When orthorhombic Lu3TaO7 [C2221] is calculated with r²SCAN, quasi-harmonic to first order, at constant pressure, with the electrons' part, if any, the C_P (r²SCAN, T = 300 K) is 218 J/(mol K).
We ran r²SCAN on Mg8InGa2 [C2/m] and found that its energy above the convex hull is 31 meV atom⁻¹, its cohesive energy E_c is 2.08 eV/atom, its electronic DOS g(E_F) is 0.33 per eV per atom, its γ_bare is 8.6 mJ/(mol K²) and its density is 3.20 g cm⁻³.
We ran r²SCAN+rVV10 on rhombohedral CsCu2PtCl8 [R-3] and found that its energy above the convex hull is 86 meV atom⁻¹, its cohesive energy E_c is 3.13 eV/atom, its electronic DOS g(E_F) is 0.50 per eV per atom, its γ_bare is 14.2 mJ/(mol K²), its density is 4.17 g cm⁻³ and its formation energy per atom including spin-orbit coupling is -0.994 eV/atom.
When melt-quenched amorphous Al0.54Hf0.46O0.794N0.624 is calculated with r²SCAN+rVV10 (remark: a learned potential made the glass), the phonon entropy S_ph (T = 300 K) is 2.01 k_B per atom and the zero-point energy (ZPE) is 80.1 meV atom⁻¹.
When HfZrRhPd [F-43m] is calculated with r²SCAN, the energy above the convex hull is 103 meV atom⁻¹, the cohesive energy E_c is 6.11 eV/atom, the electronic DOS g(E_F) is 0.83 per eV per atom, the γ_bare is 7.80 mJ/(mol K²), the density is 11.12 g cm⁻³ and the formation energy per atom including spin-orbit coupling is -0.712 eV/atom.
We ran PET-OMat, harmonic, at constant volume, on a structure that the potential relaxed and DFT didn't on orthorhombic MnGeS3 [C2221] and found that its constant-volume heat capacity C_V at 298 K (MLIP, harmonic approximation) is 112.5 J/(mol K).
We ran PBEsol+DMFT on A15 Mo3Si [Pm-3n] and found that its electronic heat capacity coefficient is 4.924 mJ/(mol K²).
When monoclinic Mg2GaSi [P21/m] is calculated with r²SCAN, the energy above the convex hull is 54 meV atom⁻¹, the cohesive energy E_c is 2.85 eV/atom, the electronic DOS g(E_F) is 0.19 per eV per atom, the γ_bare is 1.76 mJ/(mol K²) and the density is 3.17 g cm⁻³.
When rhombohedral ScNi3 [R-3m] is calculated with r²SCAN, the energy above the convex hull is 0.0 meV atom⁻¹, the cohesive energy E_c is 4.90 eV/atom, the electronic DOS g(E_F) is 0.81 per eV per atom, the γ_bare is 7.64 mJ/(mol K²) and the density is 7.12 g cm⁻³.
When orthorhombic Ti2TaGe6 [C222] is calculated with PBEsol+DMFT, the electronic heat capacity coefficient is 7.425 mJ/(mol K²).
When tetragonal Ti4AlSi7 [I-4m2] is calculated with r²SCAN, the energy above the convex hull is 0.0 meV atom⁻¹, the cohesive energy E_c is 5.14 eV/atom, the electronic DOS g(E_F) is 0.27 per eV per atom, the γ_bare is 7.6 mJ/(mol K²) and the density is 4.00 g cm⁻³.
We ran r²SCAN on orthorhombic Hf2ZrIrAg2Al3 [Amm2] and found that its energy above the convex hull is 71 meV atom⁻¹, its cohesive energy E_c is 5.18 eV/atom, its electronic DOS g(E_F) is 0.59 per eV per atom, its γ_bare is 12.42 mJ/(mol K²), its density is 9.60 g cm⁻³ and its formation energy per atom including spin-orbit coupling is -0.506 eV/atom.
We ran r²SCAN on orthorhombic NbNiB3 [Cmcm] and found that its energy above the convex hull is 41 meV atom⁻¹, its cohesive energy E_c is 6.47 eV/atom, its electronic DOS g(E_F) is 0.45 per eV per atom, its γ_bare is 5.25 mJ/(mol K²) and its density is 6.93 g cm⁻³.
When tetragonal CoNi2 [I4/mmm] is calculated with r²SCAN, the energy above the convex hull is 6 meV atom⁻¹, the cohesive energy E_c is 4.69 eV/atom, the electronic DOS g(E_F) is 0.76 per eV per atom, the γ_bare is 5.34 mJ/(mol K²) and the density is 9.24 g cm⁻³.
We ran PBEsol+DMFT on CaRhAg [Imma] and found that its electronic heat capacity coefficient is 6.204 mJ/(mol K²).
We ran PBEsol+DMFT on CoNiCu3 [Imm2] (+1.8% shear strain between [001] and [010]) and found that its electronic heat capacity coefficient is 66.00 mJ/(mol K²).
When Nb6RuAu [Pm-3] is calculated with r²SCAN, the energy above the convex hull is 0.0 meV atom⁻¹, the cohesive energy E_c is 6.24 eV/atom, the electronic DOS g(E_F) is 0.62 per eV per atom, the γ_bare is 11.68 mJ/(mol K²), the density is 10.23 g cm⁻³ and the formation energy per atom including spin-orbit coupling is -0.217 eV/atom.
When hexagonal Y3Ni2Ag3 [P-62m] (biaxially strained by -2% in the (0001) plane) is calculated with PBEsol+DMFT, the electronic heat capacity coefficient is 12.232 mJ/(mol K²).
We ran PBEsol+DMFT on triclinic La4PdPt3Si4 [P1] (C2 site ordering) and found that its electronic heat capacity coefficient is 20.28 mJ/(mol K²).
When orthorhombic Mg4NiSb [Immm] is calculated with r²SCAN, the energy above the convex hull is 90 meV atom⁻¹, the cohesive energy E_c is 2.53 eV/atom, the electronic DOS g(E_F) is 0.42 per eV per atom, the γ_bare is 5.88 mJ/(mol K²), the density is 3.70 g cm⁻³ and the formation energy per atom including spin-orbit coupling is -0.186 eV/atom.
We ran r²SCAN on Y3Si6N11 [P4bm] and found that its S_vib at 50 K is 12 J/(mol K), its S_vib at 100 K is 54 J/(mol K), its S_vib at 200 K is 162 J/(mol K), its S_vib at 298 K is 268 J/(mol K), its S_vib at 600 K is 528 J/(mol K) and its S_vib at 1000 K is 758 J/(mol K).
We ran a learned potential, harmonic, on a structure that the potential relaxed and DFT didn't on La2Cd14Ga3 [R-3m] (element: La) and found that its first phononic band gap edge ratio from a machine-learned interatomic potential (upper/lower, 1 when there is no gap) is 1, its vibrational zero-point energy calculated with a machine learning force field is 17.6 meV atom⁻¹, its vibrational entropy at 298 K by a learned potential is 899 J/(mol K), its average vibrational frequency of La from a machine-learning potential is 86 cm⁻¹ and its 1D u_rms (La, 298 K, ML potential) is 0.102 Å.
When melt-quenched amorphous 44.3La2O3–29.6Al2O3–26.1ZrO2 (mol%) is calculated with r²SCAN+rVV10 (remark: a learned potential made the glass), the phonon entropy S_ph (T = 300 K) is 2.56 k_B per atom and the zero-point energy (ZPE) is 65.7 meV atom⁻¹.
We ran r²SCAN on Fe3Ga with 7/15 of the Fe sublattice occupied by Pt (remark: it fails the test of stability) and found that its relative volume change upon formation from the pure elements is -7.17 %, its enthalpy of formation from the elements is -0.3442 eV/atom and its energy relative to competing phases is 0.0619 eV/atom.
When monoclinic SrZrGeO5 [C2/c] is calculated with a learned potential, harmonic, at constant volume, on a structure that the potential relaxed and DFT didn't, the constant-volume heat capacity C_V at 298 K (MLIP, harmonic approximation) is 151.2 J/(mol K).
When orthorhombic Cu2HgSiTe2Se2 [Fmm2] is calculated with r²SCAN+rVV10, the constant-volume heat capacity at 50 K is 83.2 J/(mol K), the constant-volume heat capacity at 100 K is 139.2 J/(mol K), the constant-volume heat capacity at 200 K is 177.6 J/(mol K), the constant-volume heat capacity at 298 K is 188.8 J/(mol K), the constant-volume heat capacity at 600 K is 196.8 J/(mol K) and the constant-volume heat capacity at 1000 K is 198.4 J/(mol K).
When tetragonal CrPt4Cu3 [I4/mmm] is calculated with r²SCAN, the energy above the convex hull is 9 meV atom⁻¹, the cohesive energy E_c is 4.99 eV/atom, the electronic DOS g(E_F) is 0.57 per eV per atom, the γ_bare is 10.80 mJ/(mol K²), the density is 15.51 g cm⁻³ and the formation energy per atom including spin-orbit coupling is -0.238 eV/atom.
When TiRhCoPb [R3m] (on the lattice of TiRhCoSn) is calculated with PBEsol+DMFT, the electronic heat capacity coefficient is 30.676 mJ/(mol K²).
We ran r²SCAN on orthorhombic Ba8MgIn2 [Immm] and found that its energy above the convex hull is 50 meV atom⁻¹, its cohesive energy E_c is 2.29 eV/atom, its electronic DOS g(E_F) is 0.63 per eV per atom, its γ_bare is 16.2 mJ/(mol K²) and its density is 4.34 g cm⁻³.
When orthorhombic Ni3Cr2O8 [C2221] is calculated with r²SCAN+U, the constant-volume heat capacity at 50 K is 23 J/(mol K), the constant-volume heat capacity at 100 K is 88 J/(mol K), the constant-volume heat capacity at 200 K is 190 J/(mol K), the constant-volume heat capacity at 298 K is 242 J/(mol K), the constant-volume heat capacity at 600 K is 298 J/(mol K) and the constant-volume heat capacity at 1000 K is 315 J/(mol K).
When amorphous Hf90La5Ta5 oxide is calculated with r²SCAN+rVV10 (remark: a learned potential made the glass), the phonon entropy S_ph (T = 300 K) is 2.49 k_B per atom and the zero-point energy (ZPE) is 67.0 meV atom⁻¹.
When melt-quenched amorphous H39Si22N21C18 (density 2.007 g/cm³) is calculated with r²SCAN+rVV10 (remark: a learned potential made the glass), the phonon entropy S_ph (T = 300 K) is 1.082 k_B per atom and the zero-point energy (ZPE) is 183 meV atom⁻¹.